Calculated properties

At the DFT (r2SCAN) level, the (130) surface of Cr3GeC in Cmcm (Ge-terminated, with 3 Cr beneath) shows a work function of 4.62 eV.